Nb₅In [P4/mmm, #123], ε_biax = +1.2% in the (001) plane by TM -> mean density of states in a window of roughly ±0.2 eV centred on E_F 0.769 states/eV per atom, total energy per atom referenced to zero strain 3.474 meV atom⁻¹, average in-plane normal stress (+ tensile, − compressive) 3.108 GPa
Ti2ReSSe5 [Cm], on the lattice of Mo2ReSSe5 by vdW-DF -> mean density of states in a window of roughly ±0.2 eV centred on E_F 0.781 states/eV per atom
Ti₃CrB₄ [R3̄m, #166] by DFT-LDA -> mean density of states in a window of roughly ±0.2 eV centred on E_F 0.417 states/eV per atom
SnAg₂SbBi₂ [Cm, #8] by r2SCAN meta-GGA -> mean density of states in a window of roughly ±0.2 eV centred on E_F 0.377 states/eV per atom